Calculated properties

r2SCAN gives intermetallic La4MgZn5 (P4/mmm, no. 123) (remark: metallic, and in good metals electrons carry most of the heat) a Pugh's ductility index (B/G) of 2.33, a longitudinal wave speed cL of 3.56 km s⁻¹, a S-wave velocity VS of 1.86 km s⁻¹, a mean sound speed of 2.08 km s⁻¹, a ΘD of 212 K and an amorphous limit of the lattice thermal conductivity of 0.48 W/m-K.